formula	symmetry	functional	remark	result
TiNbRu3Ag	Amm2	r²SCAN	-	volume of the conventional unit cell 180.6 Å³; number of atoms in the cell 12
corundum-type V2O3	R-3c	GGA-PBEsol	doubtful	cell volume V (hexagonal axes) 280.9 Å³; number of atoms in the cell 30
CsTlSe	C2/m	r²SCAN	-	volume of the unit cell 504.2 Å³; number of formula units Z 4
pilsenite (Bi4Te3)	-	rev-vdW-DF2	-	unit cell volume (hexagonal axes, 21 atoms) 730.8 Å³; volume per atom 34.80 Å³
Zr2TaN3	P-3m1	WC	-	volume of the unit cell 68.69 Å³; number of atoms in the cell 6; volume per atom 11.45 Å³
SrRuOsP2	I-4m2	r²SCAN	-	unit cell volume 185.5 Å³; number of atoms in the cell 10
La4AgZn2Al	C2/m	PET-OMAD-S (machine-learned potential)	doubtful: it relaxed to a cell whose proportions differ from the given one's by over 8%	volume of the unit cell 1222 Å³; number of formula units Z 6
type-I clathrate Sn	Pm-3n	r²SCAN	-	unit-cell volume 1831 Å³; number of atoms in the cell 46
MgSiN2	P-6m2	GGA-PBE	-	unit cell volume 40.12 Å³; number of formula units Z 1
monoclinic WO3	P21/c	vdW-DF-cx	-	cell volume V 418.2 Å³; number of atoms in the cell 32
MgTe	F-43m	BLYP	-	cell volume V 289.0 Å³; number of atoms in the cell 8; volume per atom 36.12 Å³
CoSi	Pmmn	GGA-PBE	-	unit cell volume (4 atoms) 44.95 Å³
RbKAgP	P21/m	PET-MAD-S 1.6 (machine-learned potential)	-	cell volume V (8 atoms) 236.7 Å³; volume per atom 29.59 Å³
In2PSb	R3m	r²SCAN	-	cell volume V (hexagonal axes) 363.7 Å³; number of formula units Z 3; volume per atom 30.31 Å³
AgScSnO4	I-4	HSE	-	unit-cell volume (Z = 2) 256.3 Å³
CsRhF5	Imma	r²SCAN	-	unit cell volume 536.2 Å³; number of formula units Z 4; volume per atom 19.15 Å³
BaRuB	P4/nmm	r²SCAN	-	unit cell volume (6 atoms) 154.4 Å³
La9Rh2Sn3	P-3m1	GGA-PBEsol	-	volume of the unit cell (Z = 1) 430.6 Å³
SrGeN2	I-42d	PET-OMat-S (machine-learned potential)	-	unit-cell volume 236.5 Å³; number of formula units Z 4
Sc2GeTe4	C2/m	LDA	-	unit cell volume 392.5 Å³; number of formula units Z 2
HfZrN2	Pmmn	r²SCAN	-	volume of the unit cell 94.28 Å³; number of formula units Z 2; volume per atom 11.78 Å³
Ba8Mg	I4/mmm	PET-OMat-S (machine-learned potential)	-	conventional cell volume 1040 Å³; number of formula units Z 2
AlBNAs	R3m	PET-OMAD-S (machine-learned potential)	-	unit cell volume (hexagonal axes) 148.3 Å³; number of formula units Z 3
Ag3PuCl6	R-3	r²SCAN+U	-	cell volume (hexagonal axes, 30 atoms) 787.8 Å³; volume per atom 26.26 Å³
MgBeSnPbAs4	C2	PET-MAD-S 1.6+D3(BJ) (machine-learned potential)	-	unit-cell volume 1205 Å³; number of formula units Z 6; volume per atom 25.10 Å³
ordered Hf0.75Zr0.25N	Cmmm	MACE-MPA-0 (machine-learned potential)	-	volume of the conventional unit cell 188.7 Å³; number of atoms in the cell 16
ErIrO4	P21/c	r²SCAN	-	cell volume V 284.9 Å³; number of formula units Z 4
RbYbCoO3	Cmcm	r²SCAN+U	-	cell volume 398.9 Å³; number of formula units Z 4
Sr2AsBr	R-3m	r²SCAN+rVV10	-	cell volume (hexagonal axes, Z = 3) 390.2 Å³
orthorhombic LaYbO3	Pnma	GGA-PBEsol	-	unit cell volume (20 atoms) 289.9 Å³; volume per atom 14.50 Å³
InAlF4	Cmcm	r²SCAN	-	unit-cell volume 359.5 Å³; number of formula units Z 4; volume per atom 14.98 Å³
CdPbTe2	P3m1	r²SCAN	-	volume of the unit cell 163.5 Å³; number of atoms in the cell 4